- Y₂Si₃ [#44]: MACE-MPA-0 (machine-learned potential) unit cell volume 213.3 Å³, number of formula units Z 2
- B2 NbRu [Pm-3m]: rSCAN unit cell volume 31.42 Å³, number of formula units Z 1